We ran PET-OMat-S+D3(BJ) (machine-learned potential) on monoclinic indium aluminum gallium nitride (In2Al3GaN6) in Cm and found that its cell volume (24 atoms) is 293.1 Å³ and its volume per atom is 12.21 Å³. When K2Zn(CN)4 in Fd-3m is calculated with r2SCAN+rVV10, the cell volume is 1910 Å³ and the number of atoms in the cell is 88. We ran r2SCAN on tetragonal Ba2InSbO6 in P4/mmm and found that its cell volume (10 atoms) is 144.6 Å³ and its volume per atom is 14.46 Å³. When KBiTe2 in R3m is calculated with PBEsol, the cell volume (hexagonal axes) is 434.6 Å³ and the number of atoms in the cell is 12. We ran PBEsol on rhombohedral lithium manganese gallium oxide (Li2Mn3GaO8) in R-3m and found that its cell volume (hexagonal axes) is 402.1 Å³ and its number of formula units Z is 3. We ran MACE-MPA-0 (machine-learned potential) on Sr2TiRuO6 in P4/mbm and found that its cell volume is 248.2 Å³ and its number of atoms in the cell is 20. We ran r2SCAN+rVV10 on monoclinic cesium protactinium neptunium selenide (Cs3PaNp2Se6) in C2/m and found that its cell volume is 801.8 Å³ and its number of atoms in the cell is 24. When cubic Ba2MgSeO6 in Fm-3m is calculated with r2SCAN, the cell volume is 505.9 Å³ and the number of atoms in the cell is 40.